## MnGaAlSe4 in R3m
vdW-DF-C09 results
remark: another spin order may be lower
magnetic moment: 4.49 μB per formula unit

## MgRuRhH<sub>5</sub> in P4mm
r2SCAN meta-GGA results
total spin moment: 0.00 μB per formula unit

## TlCoCl<sub>3</sub> in P6<sub>3</sub>/mmc
r²SCAN+U results
magnetic moment: 0.00 μB/formula unit

## CaLuRu<sub>2</sub>B<sub>4</sub> in Pmn2<sub>1</sub>
r2SCAN meta-GGA results
net magnetic moment: 0.00 μB/formula unit

## TaSn in I4<sub>1</sub>/amd
r2SCAN meta-GGA results
net magnetic moment: 0.00 μB per formula unit

## YRh2Zn3 in P6/mmm
r²SCAN+rVV10 results
total magnetic moment: 0.00 μB/formula unit

## α-CaCr<sub>2</sub>O<sub>4</sub>
r²SCAN+U results
total spin moment: 0.00 μB/formula unit

## Hg<sub>2</sub>Zn<sub>2</sub>TeSe<sub>3</sub> in C2
r²SCAN+rVV10 results
magnetic moment per formula unit: 0.00 μB

## HgZnGa<sub>3</sub>As<sub>3</sub>Se<sub>2</sub> in Pmn2<sub>1</sub>
r²SCAN+rVV10 results
total magnetic moment per formula unit: 0.00 μ_B

## RbCuMnTe<sub>2</sub> in I-4m2
r²SCAN+rVV10 results
total spin moment per formula unit: 0.00 μB

## Ti6PdBi in Pm-3
r2SCAN meta-GGA results
net moment: 0.00 μB/formula unit

## GaSiSe in R-3m
r²SCAN+rVV10 results
total spin moment per formula unit: 0.00 μB